Calculated properties

## Pd12In3Bi in P4/mmm
r²SCAN results
energy above hull: 19 meV/atom
cohesive energy: 4.09 eV/atom
states at Fermi level: 0.62 per eV per atom
unenhanced Sommerfeld coefficient: 23.2 mJ/(mol K²)
density: 11.67 g/cm³
formation energy with spin-orbit coupling: -0.411 eV/atom

## Sc5CoAu4 in P4/mmm
r²SCAN results
energy above hull: 11 meV/atom
cohesive energy: 4.60 eV/atom
states at Fermi level: 0.59 per eV per atom
unenhanced Sommerfeld coefficient: 13.9 mJ/(mol K²)
density: 9.53 g/cm³
formation energy with spin-orbit coupling: -0.775 eV/atom

## ZTO glass (Zn:Sn = 51:49)
r²SCAN+rVV10 results
remark: a learned potential made the glass
vibrational entropy at 300 K: 2.56 k_B per atom
zero-point energy: 63.9 meV/atom

## monoclinic Co3Se4, double counting: fixed, bands: pbesol, kelvin: 600
PBEsol+DMFT at 600 K with a fixed double counting results
magnetic ions' share of the states at the poorer edge of the gap by DMFT, taken as 0 if there is no gap or a wide band sets it: 0.00 %
electronic heat capacity coefficient by DMFT: 23.38 mJ/(mol K²)